Computed values

formula, symmetry, system, theory, remark, result
ordered Zn0.5Cd0.25Hg0.25S0.75Se0.25, No. 6, -, optB88-vdW, -, theoretical smallest direct gap 0.468 eV
Pt3Au5, No. 65, -, r2SCAN, -, shear modulus 29.8 GPa; Young's modulus 84.9 GPa; Poisson ratio 0.43; density 19.6 g/cm³; hydrostatic bulk modulus 193 GPa; universal anisotropy index 1.1
Bi2In4S9, No. 11, "S 2p core level, reference: 2H-TaS2, in space group 194", r2SCAN, -, binding energy from the valence band top 160.23 eV; binding energy shift -0.58 eV; initial state part of the shift -0.81 eV; screening part of the shift 0.23 eV
TlMnNpCl6, No. 163, -, r²SCAN+U, -, "electrons per atom (filled shells, Np 5f) 4.2; band centre from the valence band top (filled shells, Np 5f) -0.19 eV; electrons per atom (filled shells, Cl 3p) 5.5; band centre from the valence band top (filled shells, Cl 3p) -3.09 eV"
TiNiIr, P63/mmc, -, r2SCAN, -, superconducting temperature at other mu star (0.10) 0.82 K; superconducting temperature at other mu star (0.16) 0.11 K
Li2AgSn, No. 216, -, r2SCAN, -, states at the Fermi level 0.26 per eV per atom
sulvanite-type Cu3VTe4, P-43m, -, an optimally tuned hybrid (PBE-based), -, tuned share of exact exchange at short range 14.4 %; spread of the Wannier function that it's tuned on 3.26 Å²
metacinnabar (mercuric sulfide), -, "substitutional chlorine on the sulfur site, 1 out of 16", SevenNet-0 (machine-learned potential), -, substitution energy -1.0 eV
Rh3Ir, No. 221, "uniaxially strained by +3% along [001], zero transverse strain", r2SCAN, -, "density of states within about 0.2 eV of the Fermi level 1.291 states/eV per atom; mean Fermi velocity 5.036 10⁵ m/s; energy relative to the unstrained cell 18.02 meV/atom; uniaxial stress, positive in tension 13.41 GPa"
K2ZnGeSe4, No. 125, -, r2SCAN, -, hole mass (harmonic mean over directions) 0.973 m_e
ordered BaAg2Sb0.5As1.5, No. 115, "neutral barium vacancy, 30-atom simulation cell", r2SCAN, "doubtful: the average over energy may be far from the value at the Fermi level itself, and can even change the other way", density of states within about 0.4 eV of the Fermi level 0.387 states/eV per atom
ordered Pb2Te2Se0.5S0.5, No. 10, -, r²SCAN+rVV10, -, volume 31 Å³/atom
Pd6PtAu5, No. 65, -, r2SCAN, -, interband ε2 (3 eV) 11; interband ε2 (5 eV) 4.9
Rb3Cu3P2, R-3m, -, r²SCAN+rVV10, -, distance to the next valence band 0.13 eV
C14H20N4S, No. 4, -, r²SCAN+rVV10, -, energy above hull 169 meV/atom; cohesive energy 4.60 eV/atom; density 1.35 g/cm³
B0.38Ca0.33Al0.29O0.613N0.481 glass, -, -, r²SCAN+rVV10, a learned potential made the glass, mean bond length 2.011 Å; formation energy -2.202 eV/atom
P6/mmm YSi2(11-20)/P6_3/mmc YSF(0001) interface, -, -, r²SCAN+rVV10, this method failed a lab check: work of separation, work of separation 0.91 J/m²
ZnBe2Te3, No. 44, -, r²SCAN+rVV10, -, bulk modulus 58 GPa
Ba2Ge2Te5, No. 33, -, r²SCAN+rVV10, -, volume 34 Å³/atom
NaZr2BiTe2, R-3m, -, MACE-MPA-0 (machine-learned potential), -, bulk modulus 40 GPa
Hf3Nb3Ge2Si, No. 189, -, SevenNet-0 (machine-learned potential), -, elastic constant C44 39.07 GPa; Poisson's ratio (Hill average) 0.381; longitudinal speed of sound in a polycrystal 4.590 km/s; transverse speed of sound in a polycrystal 2.013 km/s; elastic Debye temperature 257.6 K
La2ZrRh4Ge3, No. 115, -, r2SCAN, -, "electrons per atom (filled shells, La 5d) 2.1; band centre from the Fermi level (filled shells, La 5d) -2.51 eV; electrons per atom (filled shells, La 4f) 0.2; band centre from the Fermi level (filled shells, La 4f) -1.95 eV; electrons per atom (filled shells, Zr 4d) 2.9; band centre from the Fermi level (filled shells, Zr 4d) -2.55 eV"
Na2Pt3Ga, No. 166, -, r2SCAN, -, net magnetic moment 0.0 μB/atom
VCoSb, F-43m, -, r2SCAN, -, permittivity at 633 nm (ε1) 14; permittivity at 633 nm (ε2) 19